| compound | space group | case | theory | theoretical band-gap energy [eV] |
|---|---|---|---|---|
| molybdenum(III) oxide | R-3c | - | HSE12s | 0.00 |
| TiNb | Cmmm | with the lattice vectors of NbAl | HSE12 | 0.00 |